MnCoPtNi intermetallic (P-1, #2) by DFT-HSE06 → atomic volume 13.7 Å³ per atom
strontium magnesium hydride (Sr₂Mg₃H₁₀) (C2/m, #12) by DFT-r2SCAN → atomic volume 11.5 Å³ per atom
Al2PSb (R3m) by MS-PBEl → atomic volume 25.2 Å³ per atom
ordered Mg₀.₈Zn₀.₂O (C2/m, #12) by DFT-r2SCAN → atomic volume 9.4 Å³ per atom